First-principles data

| Crystal | Space group | Functional | Result |
|---|---|---|---|
| marcasite-type osmium ditelluride | - | r²SCAN | conventional cell volume (6 atoms) 139.4 Å³ |
| VCoNiSi₆ | I4mm | MACE-MPA-0 (machine-learned potential) | cell volume 249.6 Å³; number of formula units Z 2 |
| BaSrMgS₂I₂ | Cmcm | r²SCAN | unit cell volume 867.4 Å³; number of atoms in the cell 28; volume per atom 30.98 Å³ |
| NaSrP | P6₃/mmc | r²SCAN+rVV10 | cell volume V 149.0 Å³; number of formula units Z 2 |
| Hg₄ZnSe₄Te | Imm2 | GGA-PBEsol | conventional cell volume (20 atoms) 574.5 Å³; volume per atom 28.72 Å³ |
| Zr₂SiSb₃ | P4/nmm | r²SCAN+rVV10 | unit cell volume (Z = 2) 268.0 Å³; volume per atom 22.33 Å³ |
| Sn₄GeSi₃ | Pmm2 | GFN1-xTB (tight binding) | conventional cell volume 219.4 Å³; number of formula units Z 1 |
| Hg₃ZnSeSTe₂ | Cm | Stillinger-Weber (force field) | unit cell volume 454.1 Å³; number of formula units Z 2 |
| MnPt2Ni9 | P4/mmm | PET-OMat-S (machine-learned potential) | cell volume 142.1 Å³; number of atoms in the cell 12 |
| CaZnZr₂O₆ | P4/mmm | MACE-MPA-0 (machine-learned potential) | volume of the conventional unit cell (Z = 1) 142.6 Å³ |
| Ca₂Ag₃ | Immm | PET-OMat-S (machine-learned potential) | unit cell volume (Z = 2) 249.1 Å³ |
| Ca₄Au₃Ge | I4/mmm | r²SCAN | cell volume (Z = 2) 377.1 Å³ |
| HfTiTa2Nb2C6 | P3m1 | DFT-LDA | volume of the conventional unit cell 129.6 Å³; number of formula units Z 1; volume per atom 10.80 Å³ |
| Ru3Rh | P-6m2 | PET-OMat-S (machine-learned potential) | cell volume V 55.34 Å³; number of atoms in the cell 4; volume per atom 13.84 Å³ |
| inverse Heusler Mn₂RuSi | - | MACE-MPA-0 (machine-learned potential) | cell volume V 193.6 Å³; number of atoms in the cell 16 |
| chalcopyrite ZnSiP2 | I-42d | LAK | volume of the conventional unit cell (16 atoms) 311.2 Å³; volume per atom 19.45 Å³ |